Computed values

Crystal & Symmetry & Theory & Result \\
\hline
Ce$_2$Fe$_{12}$P$_7$ & P$\bar{6}$ & r2SCAN & cell volume 262.1 Å³; number of formula units Z 1 \\
rock-salt DyP & - & PBEsol & cell volume (8 atoms) 174.8 Å³ \\
Sc3AuZn2 & P4/mmm & r2SCAN & cell volume 112.5 Å³; number of formula units Z 1 \\
HfZr$_4$C$_4$P & I4/mmm & N12 & cell volume (Z = 2) 268.5 Å³ \\
Pb$_3$Ge$_2$HgTe$_6$ & C2/m & HSEsol & cell volume 709.2 Å³; number of atoms in the cell 24 \\
InSe & F-43m & PBE+D3 & cell volume 279.5 Å³; number of atoms in the cell 8 \\
Rb3(N3)F2 & C2/m & r2SCAN & cell volume (16 atoms) 354.1 Å³ \\
Ga$_2$NP & P3m1 & PBEsol & cell volume (Z = 1) 62.06 Å³ \\
Ca$_2$CdSb & Amm2 & LAK & cell volume 249.9 Å³; number of formula units Z 2 \\
RhAg$_3$Sn$_4$ & P2/m & PBEsol & cell volume 170.5 Å³; number of atoms in the cell 8; volume per atom 21.32 Å³ \\
Sc$_2$SnTe$_5$ & P$\bar{1}$ & r²SCAN+rVV10 & cell volume 986.2 Å³; number of formula units Z 4 \\
Cs2AgRhF6 & Fm-3m & PET-MAD-S 1.6 (machine-learned potential) & cell volume (Z = 4) 695.2 Å³; volume per atom 17.38 Å³ \\